First-principles data

r2SCAN gives BaCu₄P₁₀ [R3m, no. 160] a unit cell volume (hexagonal axes, Z = 3) of 857.2 Å³.

PET-OMat-S (machine-learned potential) gives Cu2SiS3 [Cmc21] a volume of the conventional unit cell (24 atoms) of 427.5 Å³.

MACE-MPA-0 (machine-learned potential) predicts that In₂N₃Sc [P-3m1, no. 164] has a unit-cell volume (6 atoms) of 75.00 Å³.

PBEsol gives N₅SiZr₄ [R-3m, no. 166] a volume of the unit cell (hexagonal axes) of 331.3 Å³, a number of formula units Z of 3 and a volume per atom of 11.04 Å³.

RPBE predicts that AgAu₂Pt [F-43m, no. 216] has a volume of the unit cell (Z = 4) of 288.4 Å³ and a volume per atom of 18.03 Å³.

rev-vdW-DF2 predicts that O₃PbSn₂ [P4/nmm, no. 129] has a volume of the conventional unit cell (12 atoms) of 226.2 Å³ and a volume per atom of 18.85 Å³.

r2SCAN predicts that CFe₃Ga [R-3m, no. 166] has a conventional cell volume (hexagonal axes) of 169.2 Å³ and a number of formula units Z of 3.

r2SCAN gives MoO₆PbRa₂ [I4/m, no. 87] a conventional cell volume (20 atoms) of 332.4 Å³ and a volume per atom of 16.62 Å³.

PET-OMat-S+D3(BJ) (machine-learned potential) gives Cu2MnSiSe4 [I-42m] a unit cell volume (Z = 2) of 338.0 Å³ and a volume per atom of 21.12 Å³.

r2SCAN predicts that Sc2Pd9Zn [P4/mmm] has a cell volume of 183.7 Å³, a number of atoms in the cell of 12 and a volume per atom of 15.31 Å³.

r2SCAN gives Ba₅O₁₁Sb₂ [C2/c, no. 15] a unit cell volume of 1174 Å³ and a number of formula units Z of 4.

PET-OMAD-S+D3(BJ) (machine-learned potential) gives CaNaS₂Tl [C2/m, no. 12] a volume of the conventional unit cell of 476.1 Å³ and a number of formula units Z of 4.

PBEsol gives Al₂CoRu₂ [R3m, no. 160] a cell volume V (hexagonal axes) of 199.3 Å³ and a number of atoms in the cell of 15.

r2SCAN+rVV10 gives BiNbSn₂ [P-1, no. 2] a volume of the conventional unit cell of 2070 Å³, a number of atoms in the cell of 80 and a volume per atom of 25.87 Å³.

PBEsol gives Cd₂MoO₈W [P2, no. 3] a unit cell volume of 149.1 Å³, a number of formula units Z of 1 and a volume per atom of 12.42 Å³.

PBE predicts that Ti2Ta2Ni2C [I-4m2] has a conventional cell volume (56 atoms) of 767.2 Å³.

r2SCAN+rVV10 gives AlCl₃O₂S [P-1, no. 2] a volume of the unit cell (Z = 2) of 305.2 Å³.

PET-OMat-S (machine-learned potential) gives HgSnBi2 [R-3m] (remark: doubtful: it relaxed to a cell whose proportions differ from the given one's by over 8%) a volume of the unit cell (hexagonal axes) of 376.0 Å³ and a number of formula units Z of 3.

r2SCAN+rVV10 gives BrFO₂Sb₂ [P-1, no. 2] a unit cell volume of 240.6 Å³, a number of atoms in the cell of 12 and a volume per atom of 20.05 Å³.

HSE06+D3 predicts that Lu₅Si₃ [P6₃/mcm, no. 193] has a unit cell volume (16 atoms) of 344.8 Å³.

MS-B86bl predicts that AlB₈Mg₃ [P6/mmm, no. 191] has a cell volume (12 atoms) of 112.9 Å³ and a volume per atom of 9.407 Å³.

PET-MAD-S 1.6 (machine-learned potential) gives Hg₂S₂Te₃Zn₃ [R3m, no. 160] a unit-cell volume (hexagonal axes) of 821.5 Å³ and a number of formula units Z of 3.

LDA gives Br₃In₂K [Immm, no. 71] a conventional cell volume (12 atoms) of 393.6 Å³ and a volume per atom of 32.80 Å³.

r2SCAN gives ScNi2Ga7 [I4/mmm] a unit cell volume (20 atoms) of 311.7 Å³ and a volume per atom of 15.58 Å³.